Simulation summary

Formula	Space group	Theory	Result
Ca1 Mg5 O12 Te2	#1	r²SCAN	volume of the unit cell (20 atoms) 231.0 Å³; volume per atom 11.55 Å³
cesium titanium tungsten oxide Cs2TiW3O12	#166	r²SCAN	unit cell volume (hexagonal axes, Z = 3) 813.2 Å³